Computed values

Compound	Space group	Method	Result
monoclinic Mg2ZnCl6	No. 12	PET-OMAD-S+D3(BJ) (machine-learned potential)	unit cell volume (Z = 2) 370.4 Å³; volume per atom 20.58 Å³
rhombohedral PtAu2AgIn2	No. 160	PET-OMat-S (machine-learned potential)	unit cell volume (hexagonal axes) 396.2 Å³; number of formula units Z 3; volume per atom 22.01 Å³
monoclinic V3Si2O8	No. 7	r2SCAN+U	unit cell volume 263.1 Å³; number of atoms in the cell 26; volume per atom 10.12 Å³
rhombohedral potassium metaantimonate	No. 148	DFT-PBEsol	unit cell volume (hexagonal axes, Z = 6) 464.1 Å³
hexagonal LiGeBO4	No. 173	r2SCAN+rVV10	unit cell volume (42 atoms) 559.9 Å³
hexagonal beryllium	No. 194	PET-OMat-S (machine-learned potential)	unit cell volume 15.67 Å³; number of atoms in the cell 2; volume per atom 7.837 Å³
tetragonal FeO4	No. 121	PET-OMat-S+D3(BJ) (machine-learned potential)	unit cell volume 165.5 Å³; number of formula units Z 2
trigonal CsLiCdO2	No. 156	DFT-r2SCAN	unit cell volume (Z = 1) 85.24 Å³
cubic Zr6AgZn	No. 200	DFT-PBEsol	unit cell volume (Z = 1) 161.8 Å³
orthorhombic titanium tetrafluoride	No. 43	SevenNet-0 (machine-learned potential)	unit cell volume (Z = 8) 553.5 Å³; volume per atom 13.84 Å³
anatase titanium dioxide	-	DFT-PBEsol	unit cell volume 136.2 Å³; number of formula units Z 4
tetragonal Cs2CaCl4	No. 139	DFT-r2SCAN	unit cell volume 501.2 Å³; number of formula units Z 2; volume per atom 35.80 Å³
TaNbW2	F-43m	PET-OMAD-S (machine-learned potential)	unit cell volume 264.1 Å³; number of formula units Z 4
orthorhombic CGe2Si2	No. 44	DFT (LDA)	unit cell volume (20 atoms) 323.5 Å³; volume per atom 16.18 Å³
monoclinic Na3GaP2O8	No. 12	DFT-PBEsol	unit cell volume 312.1 Å³; number of atoms in the cell 28
cubic Sr2ZrTiO6	No. 225	rigid-ion Morse (force field)	unit cell volume (40 atoms) 525.8 Å³; volume per atom 13.15 Å³